Computed values

Task: estimate the DFT-r2SCAN result for Ba₂ZnH₆ (Fm3̄m, No. 225).
Answer: energy above hull (E_hull) 38 meV/atom, atomization energy per atom 2.65 eV per atom and D_calc 4.62 g/cm³

Task: estimate the PET-OMat-S (machine-learned potential) result for Ti2Pt3 (I4/mmm).
Answer: lowest optical phonon frequency at Γ (imaginary shown as negative) 58.27 cm^-1